bismuth oxyselenide [I4/mmm]
functional: DFT (PBE)
cell volume: 195.2 Å³
number of atoms in the cell: 10

Pb2ZrTiO6 [Fm-3m]
functional: DFT (r2SCAN)
cell volume (40 atoms): 530.1 Å³

magnesium sulfite [P-43m]
functional: DFT (PBE)
cell volume: 527.2 Å³
number of atoms in the cell: 20

Ba2LaAcO4I2 [Amm2]
functional: DFT (PBEsol)
cell volume (20 atoms): 511.8 Å³
volume per atom: 25.59 Å³

Cd2Yb [P6/mmm]
functional: DFT (r2SCAN)
cell volume (3 atoms): 73.95 Å³

ZnZr2N [R-3m]
functional: DFT (r2SCAN)
cell volume (hexagonal axes): 192.9 Å³
number of atoms in the cell: 12
volume per atom: 16.07 Å³

CoVScB6 [Pbam]
functional: DFT (r2SCAN)
cell volume: 297.0 Å³
number of atoms in the cell: 36

Zn2La3As6 [C2/m]
functional: DFT (r2SCAN)
cell volume (44 atoms): 1027 Å³